Computed values

Li3Fe2O5 (Cm) was studied in r2SCAN+U, where its net spin moment equals 0.00 μB per atom.
Ca2ScWO6 (C2/m) was studied in r2SCAN+U, where its absolute value of eQV_zz/h at the scandium nucleus equals 15.4 MHz, its highest Sc NQR frequency equals 3.25 MHz, its EFG tensor eigenvalue Vzz for W equals 9.62 ×10²¹ V/m² and its electric field gradient asymmetry η at the tungsten nucleus equals 0.50.
Ag2HgSiO4 (I-42m) was studied in PBEsol (remark: without LO-TO splitting), where its maximum zone-center phonon frequency (no LO-TO splitting) equals 840 cm⁻¹.
Within r2SCAN+rVV10, ScCrTe4 (Imma) is found to have a mean atoms-in-molecules (AIM) charge on Sc of 1.62 e, a mean atoms-in-molecules (AIM) charge on Cr of 0.95 e and a mean atoms-in-molecules (AIM) charge on Te of -0.64 e.
Ca3Sc2TaN6 (C2/m) was studied in r2SCAN, where its absorption cross section per unit volume of a small sphere in water from 400 to 700 nm equals 9.3 μm²/μm³ and its absorption cross section per unit volume of a small sphere in water from 700 to 1350 nm equals 12 μm²/μm³.
a 4H-SiC channel with a Sc0.9Ta0.1O1.6 dielectric was studied in r2SCAN with hybrid band edges (remark: a learned potential made the glass; this method failed a lab check: barrier for electrons), where its conduction band offset (barrier for electrons) equals 0.425 eV.
BaMn2As2O (P4/mmm) (spins up-up-down) was studied in AM05, where its net spin moment equals 0.38 μB per atom.
Within r2SCAN, Sr3CaO4 (Cmmm) is found to have a B/G of 1.55, a longitudinal speed of sound of 6.26 km/s, a speed of sound (transverse waves) of 3.68 km/s, an average sound velocity of 4.08 km/s, a Debye temperature TD of 479 K and a minimal lattice thermal conductivity (k_min) of 1.2 W/m·K.
RbNa2ScBr6 (R3) was studied in r2SCAN+rVV10, where its absolute value of eQV_zz/h at the scandium nucleus equals 2.01 MHz and its highest Sc NQR frequency equals 0.431 MHz.
Fe3Al (Fm-3m) was studied in PBEsol, where its average DOS within approximately ±0.2 eV of the Fermi level equals 0.889 states/eV per atom, its mean magnitude of the group velocity on the Fermi surface equals 2.422 10⁵ m/s, its electron spin polarization in an energy window around EF equals -36.24 % and its largest on-site spin moment equals 2.337 Bohr magnetons. Measurements on Fe3Al (Fm-3m) find an ordered moment of 1.46 μB (D03, for Fe, Fe1 site).
Co2IrPd4 (Amm2) was studied in r2SCAN, where its net spin moment equals 0.93 μB per atom.
amorphous Si35Al26Ca23B16 oxide was studied in r2SCAN+rVV10 (remark: a learned potential made the glass), where its mass per unit volume equals 2.616 g/cc, its Young modulus equals 71.607 GPa, its average cation coordination equals 4.464, its mean bond length equals 1.894 Å and its formation energy E_f equals -3.076 eV atom⁻¹.